{"formula": "AlIr₂Y₂", "sg": "Immm", "xc": "r²SCAN", "formation energy [eV per atom]": -1.00}
{"formula": "C14H12O4", "sg": "P-1", "xc": "r2SCAN+rVV10", "electron mass (at 5° from a) [m_e]": 1.5, "electron mass (at 8° from c) [m_e]": 8.7, "electron mass (at 8° from the normal to the ac plane) [m_e]": 17}
{"formula": "hexagonal HfB₂(101̄1)/trigonal Sb₂Te(0001) interface", "xc": "r2SCAN+rVV10", "work of separation [J/m²]": 1.02, "shortest distance across [Å]": 2.42, "contact potential [eV]": -0.07}
{"formula": "GaF3", "sg": "R-3c", "case": "interstitial Ga, in the growth that favours it most", "xc": "r2SCAN with HSE06 band edges", "remark": "further charges may be stable", "formation energy with Fermi level at valence band top (charge +2) [eV]": -7.79, "formation energy with Fermi level at valence band top (charge +1) [eV]": -3.05}
{"formula": "PaCl4", "sg": "I41/amd", "case": "(100) surface, ending in Cl over PaCl2", "xc": "r2SCAN+rVV10", "filled surface states above valence top [eV]": 0.42, "empty surface states below conduction bottom [eV]": 0.11, "tensile surface stress averaged over directions [N/m]": -0.3}
{"formula": "ordered Hf₀.₇₅Zr₀.₂₅Co", "sg": "R3̄m", "xc": "r²SCAN", "mean Bader basin volume (Hf) [Å³]": 14.2, "mean Bader basin volume (Zr) [Å³]": 14.0, "mean Bader basin volume (Co) [Å³]": 17.9}
{"formula": "Br₅MnNa", "sg": "P1̄", "xc": "r2SCAN+U+rVV10", "magnetisation [T]": 0.18}
{"formula": "zinc-blende InSb", "sg": "F4̄3m", "case": "+1.2% uniaxial strain along [110]", "xc": "HSE", "remark": "doubtful: the gap is so narrow that the bands may be crossed or inverted", "calculated smallest direct gap [eV]": 0.089, "experiment": "unstrained InSb (sphalerite, F-43m): band gap = 0.17 eV (300 K, direct)"}